| Formula | Space group | Theory | C<sub>V</sub> at 50 K [J/(mol K)] | C<sub>V</sub> at 100 K [J/(mol K)] | C<sub>V</sub> at 200 K [J/(mol K)] | C<sub>V</sub> at 298 K [J/(mol K)] | C<sub>V</sub> at 600 K [J/(mol K)] | C<sub>V</sub> at 1000 K [J/(mol K)] |
|---|---|---|---|---|---|---|---|---|
| GdPtSb | F-43m | r2SCAN | 34.8 | 59.7 | 70.5 | 72.9 | 74.4 | 74.7 |